First-principles data

crystal  space group  functional  average on-site force constant of Cd [N/m]  average on-site force constant of Si [N/m]  average on-site force constant of N [N/m]
CdSiN2  Pna21  r²SCAN  141  523  347